Within r²SCAN, tetragonal CsAl₅S₈ (I4̄m2) is found to have a 58.4 nm reflectivity calculated with time-dependent DFT of 10.1 %, a 30.4 nm reflectivity calculated with time-dependent DFT of 0.26 %, an absorption length at 58.4 nm (TDDFT) of 18.1 nm and an absorption length at 30.4 nm (TDDFT) of 262.4 nm.